First-principles data

## tetragonal Mg-Hf-Mo compound MgHf$_2$Mo in P4/mmm
r2SCAN results
5d-projected local density of states at the Fermi level per eV per hafnium atom: 0.74
4d-projected local density of states at the Fermi level per eV per molybdenum atom: 0.84

## monoclinic BiCaClO$_2$ in P2$_1$/m
r2SCAN results
effective mass of electrons: 0.93 mₑ

## tetragonal cesium lithium manganese phosphide CsLiMn$_2$P$_2$ in P4/nmm
r2SCAN+rVV10 results
formation enthalpy: -0.71 eV atom⁻¹

## monoclinic bismuth indium molybdenum oxide Bi$_3$InMo$_2$O$_{12}$ in C2/c, Sn dopant on an In site (SnIn)
r2SCAN with HSE06 band edges results
remark: further charges may be stable
(+/0) thermodynamic transition level above the valence band edge: 3.18 eV
(+/0) thermodynamic transition level below the conduction band edge: 0.78 eV

## Zr5Li in P4/mmm
HSE06 results
lowest zone-center optical phonon frequency (negative if imaginary): 53.76 cm^-1

## monoclinic vanadium sulfide VS$_2$ in C2/m
r2SCAN+rVV10 results
layer height h from lowest to highest nucleus: 2.89 Å
relaxation strain of the exfoliated layer: 0.0 %
interlayer spacing in the crystal: 5.94 Å
closest interlayer contact distance: 3.58 Å

## Mn4ZnAlC2 in P-6m2
r2SCAN results
3d-projected local density of states at the Fermi level per eV per manganese atom: 0.56
3d-projected local density of states at the Fermi level per eV per zinc atom: 0.010
3p-projected local density of states at the Fermi level per eV per aluminum atom: 0.14
2p-projected local density of states at the Fermi level per eV per carbon atom: 0.083

## B19 AuTi
PET-OMat-S (machine-learned potential) results
lowest zone-center optical phonon frequency (negative if imaginary): 68.57 cm^-1

## rhombohedral CCdN$_2$ in R-3m, neutral vacant C site (VC), carbon chemical potential at its upper limit
r2SCAN results
formation energy: 2.98 eV

## triclinic C$_{34}$H$_{28}$CoN$_4$O$_{10}$ in P-1
r2SCAN+rVV10 results
width of the fully spin-polarized energy window below the VBM: 0.25 eV
E$_{CBM}$(opposite spin) − E$_{CBM}$: 0.00 eV

## hexagonal AsHfPZr in P6$_3$mc
r2SCAN results
elastic shear modulus: 85.0 GPa
Young's modulus E: 212 GPa
Poisson's ratio (μ): 0.25
density ρ: 8.17 g cm⁻³
bulk modulus −V(∂P/∂V): 139 GPa
universal anisotropy factor A$_U$: 0.59

## hcp Zr, evaluated at temperature T = 600 K
r2SCAN results
median free path of the heat carriers: 7.8 nm
thermal-conductivity-weighted median phonon group velocity: 2.5 km s⁻¹
median relaxation time τ of the heat carriers: 2.9 ps

## rhombohedral C$_5$Si$_4$Zr in R3m, constrained to the TiSi$_4$C$_5$ lattice
r2SCAN results
theoretical smallest valence-to-conduction band gap at the same k-point: 0.922 eV

## rhombohedral strontium titanium oxide Sr$_2$Ti$_7$O$_{16}$ in R-3
r2SCAN results
linear pressure coefficient of E$_g$: 13.4 meV/GPa
theoretical ∂E$_g$/∂(ln V): -2.78 eV
theoretical logarithmic volume derivative of the minimum direct bandgap: -3.19 eV
bulk modulus −V(∂P/∂V): 207 GPa

## NaZn2ScO4 in R-3m, temperature: 300
Boltzmann equation in PET-MAD, on a structure that the potential relaxed and DFT didn't results
mean LTC at 300 K (phonon Boltzmann equation, machine-learned force field): 12.59 W/m-K
maximum directional lattice thermal conductivity κ$_{lat}$ at T = 300 K (BTE with MLIP force constants): 17.02 W/m-K
lowest directional lattice thermal conductivity at 300 K from the Boltzmann transport equation with a machine-learning interatomic potential: 3.72 W/m-K
lattice thermal conductivity anisotropy ratio κ$_{max}$/κ$_{min}$ at 300 K (BTE, machine-learned potential): 4.58
directionally averaged lattice thermal conductivity κ$_L$ of the isotopically pure crystal at 300 K from the phonon BTE with an ML potential: 12.92 W/m-K
mean ratio of phonon linewidth to phonon frequency at 300 K from the Boltzmann equation with MLIP force constants: 1.94 %

## tetragonal Pd-Ag-Au compound Pd$_4$Ag$_4$Au in I4/mmm
r2SCAN results
ρλ figure of merit along the worst transport axis: 13.1 ×10⁻¹⁶ Ω m²

## orthorhombic titanium tantalum vanadium boride TiTa$_2$V$_2$B$_6$ in Cmmm
r2SCAN results
interband imaginary permittivity ε″ at 0.5 eV: 71
interband imaginary permittivity ε″ at 0.75 eV: 56
interband imaginary permittivity ε″ at 1 eV: 43
interband imaginary permittivity ε″ at 1.25 eV: 33
interband imaginary permittivity ε″ at 1.5 eV: 28
interband imaginary permittivity ε″ at 2 eV: 19

## tetragonal F$_6$H$_8$N$_2$Si in I4/m
r2SCAN, with a whole hole results
absorption cross-section at the first N K-edge peak with a full core hole: 7.824 Mb
N K-edge first-peak energy with a full core hole: 406.3 eV
first inflection point of the N K-edge with a full core hole: 405.8 eV
N K-edge XAS energy at maximum intensity, E$_{max}$ (FCH): 406.3 eV

## tetragonal calcium iridium platinum silicide Ca$_2$Ir$_3$PtSi$_4$ in P-4m2
r2SCAN results
reflectance (λ = 450 nm): 45 %
reflectance (λ = 550 nm): 55 %
reflectance (λ = 633 nm): 64 %
reflectance (λ = 650 nm): 64 %

## monoclinic C$_2$HCsN$_8$ in Pc
r2SCAN+rVV10 shifted to the HSE06 gap results
optical absorption edge at 1 μm⁻¹ (direct transitions only): 5.08 eV
theoretical E$_{onset}$ − E$_g$: 0.00 eV
optical absorption edge at 10 μm⁻¹ (direct transitions only): 5.44 eV
coefficient of direct absorption for 589 nm light: 0.00 per μm
ideal solar conversion efficiency of a 0.5 micron thick PV cell without phonon-assisted absorption: 0.0 %

## tetragonal Fe-Pt-Al compound FePt$_6$Al in P4/mmm
r2SCAN results
bulk modulus B$_0$: 249 GPa

## orthorhombic Bi$_3$Br$_4$NdO$_4$ in Amm2
r2SCAN+rVV10 results
nearest-neighbour bond length d(Bi–O): 2.25 Å
nearest-neighbour bond length d(Nd–O): 2.38 Å
nearest-neighbour bond length d(Nd–Br): 3.09 Å
nearest-neighbour bond length d(Bi–Br): 3.19 Å

## tetragonal Nb-Ir-Pd compound Nb$_2$IrPd in P4/mmm
r2SCAN results
asymmetry parameter η of the Nb EFG tensor: 0.00
highest NQR transition frequency for Nb: 1.35 MHz
Pd-site V$_{zz}$: -1.01 ×10²¹ V/m²
asymmetry parameter η of the Pd EFG tensor: 0.00

## Ca3Zn2Ga in P4/mmm
PBEsol results
elastic constant C$_{33}$: 64.34 GPa
elastic constant C$_{44}$: 39.15 GPa
ν$_{VRH}$: 0.220
longitudinal wave velocity of the polycrystalline aggregate: 4.453 km s⁻¹
transverse acoustic velocity v$_T$ in polycrystalline form: 2.669 km s⁻¹
θ$_D$ from the mean sound velocity: 306.6 K